Simulation summary

Within r2SCAN, Pt2Ge3 (P21/m, no. 11) is found to have a shear elastic modulus of 44.9 GPa, an E-modulus of 120 GPa, a Poisson's ratio σ of 0.33, a ρ of 11.1 g/cm³, a bulk modulus (K) of 115 GPa and a universal elastic anisotropy index of 1.9.

Within r2SCAN + spin-orbit coupling, valence-band holes in Cu2ZnSnTeSe3 (Cm, no. 8) (remark: The undoped crystal's own electrons and holes change the coefficient by 10 μV/K or more up to 10¹⁹ per cm³ at 300 K, up to 10²⁰ at 600 K and up to 10²⁰ at 900 K, and the second set's often at heavier doping and lower temperature too. Those values, of which some even have their sign reversed, hang on the overlap, and on giving electrons and holes the same relaxation time. r2SCAN can close a real gap. HSE06 gives these bands a gap of 0.48 eV) is found to have a maximum power factor per unit relaxation time (PF/τ) for Seebeck magnitudes ≥ 100 μV/K at room temperature of 5.3 ×10¹⁰ W/(m K² s).

TaO2I (Cmcm, no. 63) (T/K = 600) was studied in r2SCAN+rVV10, where its median speed of the phonons responsible for heat conduction along the hardest heat-flow direction equals 1.4 km/s and its median relaxation time of heat-carrying phonons along the lowest-κ direction equals 54 ps.

Within r2SCAN+rVV10, amorphous Al55Mg21Si18Ca6 oxide (remark: a learned potential made the glass) is found to have a mass density of 2.967 g/cm³, an E-modulus of 121.807 GPa, a mean number of nearest neighbours around a cation of 4.529, a mean bond length ⟨d⟩ of 1.874 Å and a formation energy of -3.149 eV atom⁻¹.

Ca8In2Si (Immm, no. 71) was studied in r2SCAN, where its calculated band gap equals 0.0 eV.

N (Immm) (at 1.5 GPa) was studied in LDA (remark: doubtful: it relaxed to a cell whose proportions differ from the given one's by over 8%), where its CBM effective mass equals 1.24 m_e.

Measurements on YB6 (Pm-3m) find a Young's modulus of 383 GPa. Within rev-vdW-DF2, yttrium hexaboride (Pm-3m, no. 221) is found to have an aggregate shear modulus of 77.4 GPa, an E (polycrystalline average) of 202 GPa, a Poisson's ratio of a randomly oriented polycrystal of 0.304 and an elastic tensor component C11 of 460 GPa.

Within r2SCAN, Ca8Mg2Zn (C2/m, no. 12) is found to have a formation enthalpy of 0.0 eV atom⁻¹.

Within r2SCAN+U, strontium cobaltite (C2221, no. 20) is found to have an average spin moment per Co atom including induced moments of 1 μB.

YAl(BO3)2 (R-3) was studied in r2SCAN, where its bulk elastic modulus equals 182 GPa.

amorphous Si oxynitride with 69% N was studied in r2SCAN+rVV10 (remark: a learned potential made the glass; this method failed its lab check; its conductivities tend to be low), where its Allen-Feldman thermal conductivity at 600 K equals 1.56 W/m-K.

Within r2SCAN+rVV10, Th5Sb4As (R-3m, no. 166) is found to have a plasma energy of 3.66 eV, a Fermi-surface rms average of vF of 4.67 ×10⁵ m/s, a ρλ of 18.4 ×10⁻¹⁶ Ω m², a min. plasma freq. of 3.30 eV, an ωp,max of 3.83 eV and a resistivity–mean free path product along the best axis of 17.2 ×10⁻¹⁶ Ω m².

Ni3(AsO4)2 (Cmce) (at 300 K) was studied in r2SCAN+U, where its phonon frequency below which 50% of the heat is carried equals 77 cm^-1 and its phonon frequency below which 90% of the heat is carried equals 158 cm^-1.

When Nb (Im-3m) is measured, the Poisson's ratio is 0.397 (293 K, isotropic aggregate), the C11 is 247 GPa (single crystal, 300 K) and the C12 is 134 GPa (cubic, single crystal, 298 K). Within optB88-vdW, niobium (Im-3m, no. 229) is found to have a Poisson's ratio of a randomly oriented polycrystal of 0.451, an elastic tensor component C11 of 240 GPa, an elastic tensor component C12 of 141 GPa and an elastic tensor component C13 of 141 GPa.

Within PBE0, the N–vacancy complex (N_O–V_Ga) in monoclinic gallium(III) oxide (remark: N_O–v_Ga can rearrange into a lower defect) is found to have a metastable (-2/-3) CTL above the VBM of 3.35 eV.

Within r2SCAN, Pr2Tl (Pmmn, no. 59) (remark: metallic, and in good metals electrons carry most of the heat) is found to have a Pugh ratio (K/G) of 2.40, a longitudinal elastic wave velocity (vl) of 2.98 km/s, a shear wave velocity of 1.54 km/s, an average sound velocity of 1.73 km/s, a Debye temperature θD of 162 K and a κ_min of 0.34 W/m-K.

Within r2SCAN+U, Y2Ni2O7 (Fd-3m, no. 227) is found to have a Ni–O nearest-neighbor distance of 1.90 Å and an Y–O nearest-neighbor distance of 2.12 Å.

Within r2SCAN, an atomically thin sheet of Hf3V2S10 (C2/m, no. 12) (layer count 1) is found to have a total magnetic moment per atom of 0.1 μB/atom.

VCo2Ga3 (P4/mmm, no. 123) was studied in r2SCAN, where its R(450 nm) equals 49 %, its R(550 nm) equals 54 %, its R(633 nm) equals 61 % and its R(650 nm) equals 61 %.

Within r2SCAN, ZrTi2B4C (R-3m, no. 166) is found to have a phonon-limited resistivity at room temperature along the most conductive direction (r2SCAN) of 6.24 μΩ·cm, a r2SCAN electrical resistivity anisotropy ratio (max/min) of 1.13, a r2SCAN electron-phonon resistivity at 77 K in the Ziman approximation of 0.23 μΩ·cm, a phonon-limited temperature coefficient of resistivity α (r2SCAN, 300 K) of 0.540 % per K, a τ_Drude(300 K) of 51.0 fs and a ħω_p (r²SCAN) of 3.85 eV.

Within r2SCAN, V7Os (I4/mmm, no. 139) is found to have an average Bader volume per V atom of 12.0 Å^3 and an average Bader volume per Os atom of 22.2 Å^3.

A Hg dopant on an Al site (next to 3 Al and 8 Cu) in eta2-AlCu (10% Hg-doped) was studied in BLYP, where its DOS within ~0.4 eV of EF equals 0.227 states/eV per atom.

RaLa2Cr2TiO9 (Cmmm) was studied in r2SCAN, where its average spin moment per Cr atom including induced moments equals 2.93 μB.

the Ta3GaC2(10-10) surface (P63/mmc, no. 194) (outermost layer 0.5 Ga (out of TaGa), subsurface Ta (out of TaC), C (out of TaC), TaGa0.5 (out of TaGa) and TaC) was studied in r2SCAN, where its vacuum work function equals 3.8 eV.